- Zr2Co3Ge (P63/mmc): DFT-r2SCAN maximum ρλ over the transport axes 25.9 ×10⁻¹⁶ Ω m²
- HfZr6Rh2 (C2/m): DFT-r2SCAN maximum ρλ over the transport axes 22.3 ×10⁻¹⁶ Ω m²
- Ni2Rh (#63): DFT-r2SCAN maximum ρλ over the transport axes 10.6 ×10⁻¹⁶ Ω m², charge-current spin polarization P_j 10 %
- Sc2AgSi2 (#127): DFT-r2SCAN maximum ρλ over the transport axes 17.3 ×10⁻¹⁶ Ω m²
- Mg2Rh3Sn (Cmmm): DFT-r2SCAN maximum ρλ over the transport axes 19.6 ×10⁻¹⁶ Ω m²
- Ag8Au3 (C2/m): DFT-r2SCAN maximum ρλ over the transport axes 11.0 ×10⁻¹⁶ Ω m²
- Mn4AuAlC2 (#187): DFT-r2SCAN maximum ρλ over the transport axes 63.2 ×10⁻¹⁶ Ω m²
- Sc4HfAu5 (#123): DFT-r2SCAN maximum ρλ over the transport axes 12.1 ×10⁻¹⁶ Ω m², charge-current spin polarization P_j -9 %